PrCo₂Ge₂ in I4/mmm; r2SCAN; electrons per atom (filled shells, Pr 5d) 2.3; band centre from the Fermi level (filled shells, Pr 5d) -2.62 eV; electrons per atom (filled shells, Co 3d) 7.9; band centre from the Fermi level (filled shells, Co 3d) -1.94 eV; electrons per atom (filled shells, Ge 4s) 1.4; band centre from the Fermi level (filled shells, Ge 4s) -9.17 eV
Fe₃Pt₄Ga in Pmmm; r2SCAN; states at Fermi level with spin-orbit coupling 0.49 per eV per atom
CaSnF₆ in P312; r2SCAN; field gradient Vzz (Ca) -1.45 ×10²¹ V/m²; field gradient's asymmetry (Ca) 0.00; quadrupole coupling size (Ca) 1.43 MHz; highest NQR line (Ca) 0.307 MHz; field gradient Vzz (Sn) -2.27 ×10²¹ V/m²; field gradient's asymmetry (Sn) 0.00
LiNdP₄O₁₂ in C2/c; r2SCAN; hole mass (at 8° from the normal to the bc plane) 29 m_e; hole mass (at 8° from c) 43 m_e
Mn₂AlGe in I4mm, +2% uniaxial strain along [110]; HSE06; calculated band gap 0.00 eV
GaIn₃As₄ in P2/m; r2SCAN; volume 22.3 Å³ per atom
Y₅Si₂B₈ in P4/mbm; r2SCAN; magnetic moment 0.00 μB per atom
Mg₂Ga₆Ge in Immm; r2SCAN; interband ε2 (0.5 eV) 205; interband ε2 (0.75 eV) 119; interband ε2 (1 eV) 76; interband ε2 (1.25 eV) 59; interband ε2 (1.5 eV) 44; interband ε2 (2 eV) 27